DFT results

Q: What does r2SCAN give for F$_{6}$HgKTl (No. 149)?
A: The energy above hull is 54 meV/atom, the cohesive energy is 3.06 eV/atom, the density is 5.52 g/cm³ and the formation energy with spin-orbit coupling is -2.073 eV/atom.

Task: estimate the r2SCAN result for Pt3In (I4/mmm).
Answer: absorption of a small sphere in water (400 to 700 nm) 14 μm²/μm³ and absorption of a small sphere in water (700 to 1350 nm) 3.1 μm²/μm³